Calculations on SbTeI [C2/m] with r²SCAN0 yield a unit cell volume (Z = 4) of 447.5 Å³.
Calculations on Hg2Mg4SeTe5 [P3m1] with hybrid DFT (HSE06) yield a unit cell volume of 395.5 Å³ and a number of formula units Z of 1.
With MACE-MPA-0+D3(BJ) (machine-learned potential), we obtain for Al3BSb4 [Amm2] a unit cell volume of 419.3 Å³, a number of formula units Z of 2 and a volume per atom of 26.21 Å³.
With r²SCAN+rVV10, we obtain for PbY2Si2Se8 [Cc] a unit cell volume of 1332 Å³ and a number of atoms in the cell of 52.
Calculations on CaZn2Sb2 [P-3m1] with DFT (LDA) yield a unit cell volume of 120.1 Å³, a number of formula units Z of 1 and a volume per atom of 24.01 Å³.
Calculations on Ti7Pd11In2 [P4/mmm] with DFT (r2SCAN) yield a unit cell volume (Z = 4) of 1276 Å³ and a volume per atom of 15.95 Å³.
With DFT (r2SCAN), we obtain for Hg4TeS3 [P-43m] a unit cell volume of 227.1 Å³ and a number of atoms in the cell of 8.
With r²SCAN+rVV10, we obtain for Tc2Al3 [P-3m1] a unit cell volume of 81.80 Å³, a number of formula units Z of 1 and a volume per atom of 16.36 Å³.
With PET-MAD-S 1.6 (machine-learned potential), we obtain for Ti4GaAlN2 [P-6m2] a unit cell volume of 104.4 Å³ and a number of formula units Z of 1.
With PBE0, we obtain for inverse spinel CuFe2O4 [Imma] a unit cell volume of 295.1 Å³ and a number of formula units Z of 4.
With PBE+D3(BJ), we obtain for NbSSe [P63mc] a unit cell volume (Z = 2) of 120.2 Å³.
With DFT (PBEsol), we obtain for RuPtAl4 [R-3m] a unit cell volume (hexagonal axes, Z = 3) of 303.6 Å³ and a volume per atom of 16.87 Å³.
With DFT (r2SCAN), we obtain for TiTaPd2 [P4/mmm] a unit cell volume (Z = 1) of 62.92 Å³ and a volume per atom of 15.73 Å³.
With DFT (PBEsol), we obtain for Zn3Sn3Se4Te2 [C2/m] a unit cell volume of 583.9 Å³ and a number of formula units Z of 2.
Calculations on LiAg3 [I4/mmm] with DFT (LDA) yield a unit cell volume (Z = 2) of 122.7 Å³ and a volume per atom of 15.34 Å³.
With r²SCAN+U, we obtain for NaPb2Mn2V3O12 [I41/acd] a unit cell volume (Z = 8) of 2125 Å³.
Calculations on CaGa2Sb2O7 [R32] with DFT (r2SCAN) yield a unit cell volume (hexagonal axes) of 571.0 Å³, a number of atoms in the cell of 36 and a volume per atom of 15.86 Å³.
With HSE06+D3, we obtain for MoSe2 [P-6m2] a unit cell volume of 62.13 Å³ and a number of formula units Z of 1.
Calculations on Be2CdZn2Se5 [R3m] with DFT (r2SCAN) yield a unit cell volume (hexagonal axes) of 647.7 Å³ and a number of formula units Z of 3.
With PET-OMAD-S+D3(BJ) (machine-learned potential), we obtain for BaPb2V6O18 [C2] a unit cell volume (Z = 2) of 780.8 Å³.
Calculations on GaAlN2 [Pmn2_1] with DFT (r2SCAN) yield a unit cell volume of 87.24 Å³ and a number of atoms in the cell of 8.
With r²SCAN+SOC, we obtain for Li2LaS3 [P-3m1] a unit cell volume of 126.0 Å³ and a number of formula units Z of 1.
With r²SCAN+rVV10, we obtain for Ti2CH2 [P-3m1] a unit cell volume of 41.30 Å³, a number of atoms in the cell of 5 and a volume per atom of 8.260 Å³.
With DFT (r2SCAN), we obtain for Al4As3Sb [R3m] a unit cell volume (hexagonal axes) of 586.8 Å³ and a number of formula units Z of 3.